First-principles data

Task: estimate the DFT-r2SCAN result for Sc2GeTe [R3m, no. 160].
Answer: volume of the conventional unit cell (hexagonal axes, Z = 3) 283.6 Å³ and volume per atom 23.63 Å³